{"compound": "tantalum platinum boride Ta3Pt2B4", "space_group": "Immm, no. 71", "system": "element: Pt", "method": "r2SCAN", "surface energy γ of the lowest-energy face in its most stable termination [J/m²]": 2.42}